DFT results

Task: estimate the SG4 result for BaSrCaSnO (Pmmm, orthorhombic) (3/3 SL).
Answer: V/N 26.9 Å^3/atom